orthorhombic Zn2InNO2 [Cmc2_1, no. 36]
functional: PBEsol
lowest Γ-point phonon frequency excluding acoustic modes (imaginary reported as negative): 85.43 cm^-1
directionally averaged lattice thermal conductivity κ_L at 300 K: 22.79 W/(m·K)
average κ_L at 300 K (isotopically pure): 23.89 W/(m·K)